Computed values

half-Heusler LiZnAs was studied in harmonic phonons in HSE06 (as a correction to r²SCAN's), where its first moment of the normalized HSE06 phonon DOS equals 205 cm^-1, its zero-point vibrational energy calculated with HSE06 equals 38.2 meV atom⁻¹, its phonon ω_min over cell-doubling q (HSE06, < 0 if imaginary) equals 72 cm^-1, its upper limit of the phonon spectrum calculated with HSE06 equals 373 cm^-1 and its per-axis RMS thermal displacement of Zn atoms at 0 K from HSE06 equals 0.04719 Å.